DFT results

formula  symmetry  method  γ [mJ/(mol K²)]
NbRhAuZn  I-4m2  PBEsol+DMFT  13.028